Calculated properties

We ran r2SCAN+U on Ba2AlV2F11 (P32) and found that its electron effective mass is 1.30 electron masses.
We ran DFT (r2SCAN) on hexagonal Cu1 Gd3 Ge1 S7 (P63) and found that its electron effective mass is 1.70 electron masses.
When monoclinic Mg1 Mn1 O7 P2 (C2) is calculated with r2SCAN+U, the electron effective mass is 0.56 electron masses.
We ran DFT (r2SCAN) on monoclinic Cu1 Gd2 O12 Se4 (P21/c) and found that its electron effective mass is 7.10 electron masses.
We ran DFT (r2SCAN) on triclinic Cs2CdCr4O14·2H2O (P-1) and found that its electron effective mass is 29.00 electron masses.
When orthorhombic Ca3 O7 Zr2 (Cmcm) is calculated with DFT (r2SCAN), the electron effective mass is 0.76 electron masses.
When Li2AlRhO4 (P2/m) is calculated with N12, the electron effective mass is 1.10 electron masses.
We ran TASK on trigonal Al1 As2 Ga5 P4 (P3m1) and found that its electron effective mass is 0.29 electron masses.
We ran DFT (r2SCAN) on rhombohedral Cr1 F3 O3 Rb3 (R3) and found that its electron effective mass is 3.34 electron masses.
We ran DFT (PBEsol) on orthorhombic Pb2 S1 Se2 Zn1 (Imm2) and found that its electron effective mass is 0.19 electron masses.
When monoclinic C5H8NO3PS (P21/c) (at 4.5 GPa) is calculated with r2SCAN+D4 (remark: doubtful), the electron effective mass is 5.70 electron masses.
We ran r2SCAN+rVV10 on monoclinic UH8C14O6 (C2/m) and found that its electron effective mass is 27.00 electron masses.
When tetragonal Ag1 F3 Zn1 (P4/mbm) is calculated with DFT (r2SCAN), the electron effective mass is 0.44 electron masses.
When V2OF8 (P2/c) is calculated with r2SCAN+rVV10, the electron effective mass is 13.00 electron masses.
We ran DFT (r2SCAN) on monoclinic Ba1 Cu2 F6 (P21/m) and found that its electron effective mass is 31.00 electron masses.
When triclinic Ag2 C2 O6 Tl1 (P-1) is calculated with DFT (r2SCAN), the electron effective mass is 3.20 electron masses.